Simulation summary

Compound, Method, Remark, Result
"AlAs(110) (F-43m)/Ca3WO6(001) (P21/c) heterointerface, lattice match 4", r2SCAN+rVV10 with HSE06 band edges, -, VBM of AlAs relative to Ca3WO6 2.91 eV; CBM of AlAs relative to Ca3WO6 0.273 eV
Cm AlGa3N4(010) [wurtzite (11-20)] on Cmcm Ta3N5(110), r2SCAN+rVV10 with HSE06 band edges, -, VBM of AlGa3N4 relative to Ta3N5 -0.0728 eV; CBM of AlGa3N4 relative to Ta3N5 1.42 eV
"RbNdO2(0001) (R-3m)/KLaO2(0001) (R-3m) heterointerface, lattice match 3", r2SCAN+rVV10 with HSE06 band edges, 4f levels left out, VBM of RbNdO2 relative to KLaO2 -0.178 eV; CBM of RbNdO2 relative to KLaO2 -0.519 eV
SrTiO3(110) (Pm-3m)/CsS(011) (Immm) heterointerface, r2SCAN+rVV10 with HSE06 band edges, -, VBM of SrTiO3 relative to CsS -2.07 eV; CBM of SrTiO3 relative to CsS -1.43 eV
"ThOS(001) (P4/nmm)/CaS(100) (Fm-3m) heterointerface, lattice match 2", r2SCAN+rVV10 with HSE06 band edges, -, VBM of ThOS relative to CaS -1.25 eV; CBM of ThOS relative to CaS -2.80 eV
Fm-3m NaI(110) on P-62m CaP(10-10), r2SCAN+rVV10 with HSE06 band edges, -, VBM of NaI relative to CaP -3.25 eV; CBM of NaI relative to CaP 0.194 eV
I-42d CuBS2(103) on R-3c CaCO3(0001), r2SCAN+rVV10 with HSE06 band edges, -, VBM of CuBS2 relative to CaCO3 2.38 eV; CBM of CuBS2 relative to CaCO3 -2.01 eV
CuScO2(10-10) (P63/mmc)/BaHCl(101) (P4/nmm) heterointerface, r2SCAN+rVV10 with HSE06 band edges, -, VBM of CuScO2 relative to BaHCl 1.02 eV; CBM of CuScO2 relative to BaHCl 0.237 eV
As2Se3(010) (P21/c)/CdZnTe2(112) (P-4m2) [zincblende (110)] heterointerface, r2SCAN+rVV10 with HSE06 band edges, -, VBM of As2Se3 relative to CdZnTe2 -0.69 eV; CBM of As2Se3 relative to CdZnTe2 -0.25 eV
C2221 BaNb2O6(001) on P4/nmm NdOBr(001), r2SCAN+rVV10 with HSE06 band edges, 4f levels left out, VBM of BaNb2O6 relative to NdOBr 0.65 eV; CBM of BaNb2O6 relative to NdOBr -0.50 eV
"NaCl(110) (Fm-3m)/ZnF2(110) (P42/mnm) heterointerface, lattice match 2", r2SCAN+rVV10 with HSE06 band edges, -, VBM of NaCl relative to ZnF2 1.47 eV; CBM of NaCl relative to ZnF2 2.00 eV
"Pnma MgB4(001) on P63/mmc WSe2(0001), fit 2", r2SCAN+rVV10 with HSE06 band edges, -, VBM of MgB4 relative to WSe2 0.902 eV; CBM of MgB4 relative to WSe2 0.160 eV
CuAlTe2(001) (I-42d)/ZnSnSb2(100) (I-42d) heterointerface, r2SCAN+rVV10 with dielectric-dependent hybrid r2SCAN band edges, not checked against measurements, VBM of CuAlTe2 relative to ZnSnSb2 -0.40 eV; CBM of CuAlTe2 relative to ZnSnSb2 1.52 eV
MoS2(0001) (P63/mmc)/6H SiC(0001)B heterointerface, r2SCAN+rVV10 with HSE06 band edges, -, VBM of MoS2 relative to SiC 0.104 eV; CBM of MoS2 relative to SiC -1.36 eV
I41/amd TaBO4(100) on Fm-3m ZrO2(111), r2SCAN+rVV10 with HSE06 band edges, -, VBM of TaBO4 relative to ZrO2 0.21 eV; CBM of TaBO4 relative to ZrO2 0.50 eV
TiO2(110) (P42/mnm)/GaSe(0001) (P-6m2) heterointerface, r2SCAN+rVV10 with HSE06 band edges, -, VBM of TiO2 relative to GaSe -2.39 eV; CBM of TiO2 relative to GaSe -0.792 eV
Ag2SiS3(10-1) (P21/c)/Ag2MoO4(111) (Fd-3m) heterointerface, r2SCAN+rVV10 with HSE06 band edges, -, VBM of Ag2SiS3 relative to Ag2MoO4 -0.30 eV; CBM of Ag2SiS3 relative to Ag2MoO4 -1.29 eV
Ibam SiSe2(100) on Fddd Ag2SO4(001), r2SCAN+rVV10 with HSE06 band edges, -, VBM of SiSe2 relative to Ag2SO4 0.15 eV; CBM of SiSe2 relative to Ag2SO4 -0.36 eV
InAs(100) (F-43m)/Cu2CdSnTe4(001) (I-42m) heterointerface, r2SCAN+rVV10 with HSE06 band edges, -, VBM of InAs relative to Cu2CdSnTe4 0.37 eV; CBM of InAs relative to Cu2CdSnTe4 0.15 eV
CuScS2(11-20) (P3m1)/MoSe2(0001) (P63/mmc) heterointerface, r2SCAN+rVV10 with HSE06 band edges, -, VBM of CuScS2 relative to MoSe2 0.118 eV; CBM of CuScS2 relative to MoSe2 0.566 eV
P-4m2 Si3Ge(110) [diamond structure (100)] on Pm-3m KZnF3(100), r2SCAN+rVV10 with HSE06 band edges, -, VBM of Si3Ge relative to KZnF3 2.99 eV; CBM of Si3Ge relative to KZnF3 -2.56 eV
Pmc21 ScAlN2(010) [wurtzite (10-10)] on P21 HfZrO4(001) [ferroelectric hafnia (100)], r2SCAN+rVV10 with HSE06 band edges, -, VBM of ScAlN2 relative to HfZrO4 2.00 eV; CBM of ScAlN2 relative to HfZrO4 0.49 eV
AgScSe2(10-12) (P-3m1)/BeSe(110) (F-43m) heterointerface, r2SCAN+rVV10 with HSE06 band edges, -, VBM of AgScSe2 relative to BeSe 0.71 eV; CBM of AgScSe2 relative to BeSe -1.27 eV
Li2S(110) (Fm-3m)/BaTiO3(110) (P4mm) heterointerface, r2SCAN+rVV10 with HSE06 band edges, -, VBM of Li2S relative to BaTiO3 1.98 eV; CBM of Li2S relative to BaTiO3 3.02 eV
RbN3(112) (I4/mcm)/Bi2O2Se(103) (I4/mmm) heterointerface, r2SCAN+rVV10 with HSE06 band edges, -, VBM of RbN3 relative to Bi2O2Se -0.95 eV
MgSiN2(010) (Pna21)/CaTe(100) (Fm-3m) heterointerface, r2SCAN+rVV10 with HSE06 band edges, -, VBM of MgSiN2 relative to CaTe -1.99 eV; CBM of MgSiN2 relative to CaTe 1.58 eV
"GaAs(111)B (F-43m)/AlP(111)A (F-43m) heterointerface, lattice match 3", hybrid DFT (HSE06), not checked against measurements, VBM of GaAs relative to AlP 1.19 eV
"MnO(100) (Fm-3m)/GaN(110) (F-43m) heterointerface, lattice match 2", r2SCAN+rVV10 with HSE06 band edges, -, VBM of MnO relative to GaN 0.0928 eV; CBM of MnO relative to GaN 0.0982 eV
Sc2Te3(001) (Fddd)/InP(110) (F-43m) heterointerface, r2SCAN+rVV10 with HSE06 band edges, -, VBM of Sc2Te3 relative to InP 0.845 eV; CBM of Sc2Te3 relative to InP -0.208 eV
BeO(10-10) (P63mc)/CaGa4O7(100) (C2/c) heterointerface, r2SCAN+rVV10 with HSE06 band edges, -, VBM of BeO relative to CaGa4O7 -1.10 eV; CBM of BeO relative to CaGa4O7 4.01 eV
SrMg2As2(0001) (P-3m1)/BN(0001) (P63/mmc) heterointerface, r2SCAN+rVV10 with HSE06 band edges, -, VBM of SrMg2As2 relative to BN 3.48 eV; CBM of SrMg2As2 relative to BN -0.182 eV
Lu2Si2O7(010) (C2/m)/CuAlS2(101) (I-42d) heterointerface, r2SCAN+rVV10 with HSE06 band edges, -, VBM of Lu2Si2O7 relative to CuAlS2 -1.84 eV; CBM of Lu2Si2O7 relative to CuAlS2 1.75 eV